MgGa2Te4 [I-4] was studied in r²SCAN and r²SCAN+rVV10, where its ordinary index of refraction n_o (E ⊥ c) equals 2.757 and its refractive index for light polarized along the c axis equals 2.829.
Within HSE03, HfS3Se3Zr2 [Cm] (-0.8% isotropic strain within the (001) plane) is found to have a calculated minimum direct band gap of 1.336 eV.
cubic SrTiO3(110)/tetragonal ZnGeAs2(110) was studied in r²SCAN+rVV10 with HSE06 band edges, where its valence-band offset (SrTiO3 minus ZnGeAs2) equals -3.32 eV and its conduction-band offset (SrTiO3 minus ZnGeAs2) equals -1.00 eV.
a fcc Ac(111)/monoclinic V2O5(001) stack was studied in r²SCAN+rVV10, where its shortest nearest-neighbour distance across the interface equals 2.33 Å and its dipole-induced potential shift at the interface equals -4.09 eV.
Au3BaMg5 [Cmcm] was studied in r²SCAN, where its G-modulus equals 18.5 GPa, its Young's modulus of elasticity equals 49.7 GPa, its Poisson ratio equals 0.34, its calculated density equals 6.62 g/cm^3, its inverse volume compressibility equals 52.2 GPa and its universal anisotropy factor A_U equals 0.48.
Within r²SCAN, Cr2MgS8V2 [Imm2] is found to have an average phonon frequency of the Mg atoms of 279 cm-1, an average phonon frequency of the Cr atoms of 209 cm-1, an average phonon frequency of the V atoms of 200 cm-1 and an average phonon frequency of the S atoms of 256 cm-1.
M-yttrium tantalate [C2/c] (T/K = 300) was studied in r²SCAN, where its κ_L along a in a single 100 nm grain equals 4.7 W m⁻¹ K⁻¹, its single-grain lattice thermal conductivity κ_l (b axis, 100 nm grain) equals 3.1 W m⁻¹ K⁻¹ and its grain-interior phonon thermal conductivity parallel to c at 100 nm grain size equals 4.7 W m⁻¹ K⁻¹.
Within r²SCAN, pseudocubic P4Si3 [P-43m] is found to have an electron Fröhlich coupling constant of 0.121, an electron polaron stabilization energy of 6.2 meV, a polaronic electron mass of 0.46 m_0, a Fröhlich electron-phonon coupling parameter for holes of 0.109, a hole-polaron binding energy E_b of 5.6 meV and a h⁺ polaron eff. mass of 0.48 m_0.